Calculated properties

According to r²SCAN, RhS3Sb (Pnma) (T = 600 K) has a median free path (heat carriers) of 9.4 nm, a median speed (heat carriers) of 2.2 km/s and a median lifetime (heat carriers) of 5.8 ps. According to r2SCAN+rVV10, C8H22Al2F2N2O8P2 (P-1) has an energy above hull of 66 meV/atom, a cohesive energy of 4.57 eV/atom and a density of 1.69 g/cm³. At the HSE06 level, CdHgZn2Te4 (Amm2) (Cm order with 46% unlike pairs) shows a calculated band gap of 1.25 eV. According to r²SCAN, Au2Cs4HRb (C2/m) has an interband ε2 (3 eV) of 1.2 and an interband ε2 (5 eV) of 2.4. According to r2SCAN+U+rVV10, CuMo3O24Ra8Y4 (I4/mmm) has an energy of formation of -2.94 eV per atom. At the HSE06 level, Ga3Mg3Ni2Pd (P-6) shows a calculated band gap of 0.00 eV. At the r²SCAN level, the (0001) face of HfPTi (P-62m) (Hf3P-terminated, with Ti3P2 beneath) shows a work function of 3.90 eV. According to r2SCAN+rVV10, AlC3Y3 (Pmma) (face: (2 1 0)) has a surface energy of the lowest termination of (210) of 1.24 J/m² and a work function of the lowest termination of (210) of 2.91 eV. According to GLLB-SC, Ca2HgF6 (Immm) has a mean electron mass of 0.91 electron masses. According to r2SCAN+rVV10, C6H16I4N2Pb (P21/c) has a mean Bader basin volume (N) of 13.4 Å³, a mean Bader basin volume (H) of 5.5 Å³, a mean Bader basin volume (Pb) of 26.8 Å³, a mean Bader basin volume (C) of 10.6 Å³ and a mean Bader basin volume (I) of 53.5 Å³. At the r2SCAN+rVV10 level, AgRh2Te4 (Fd-3m) (remark: metallic, and in good metals electrons carry most of the heat) shows a bulk over shear modulus of 4.48, a longitudinal sound speed of 3.67 km/s, a transverse sound speed of 1.52 km/s, a mean sound speed of 1.72 km/s, a Debye temperature of 175 K and a minimum lattice thermal conductivity of 0.43 W/(m K). At the HISS level, BaAgBi (P63/mmc) shows a calculated band gap of 0.27 eV. According to r²SCAN, LaSiF (Cmcm) has an interband ε2 (3 eV) of 8.8 and an interband ε2 (5 eV) of 6.4. At the r2SCAN+rVV10 level, amorphous Ta74Mg19Al7 oxide (remark: a learned potential made the glass) shows a density of 7.09 g/cm³. According to r2SCAN+U, T′-Nd2CuO4 (I4/mmm) has a field gradient Vzz (Cu) of -5.86 ×10²¹ V/m², a field gradient's asymmetry (Cu) of 0.00, a quadrupole coupling size (Cu) of 31.2 MHz and a highest NQR line (Cu) of 15.6 MHz. At the r²SCAN level, TiNb3Mn8 (Cm) shows an energy of formation of -0.04 eV per atom.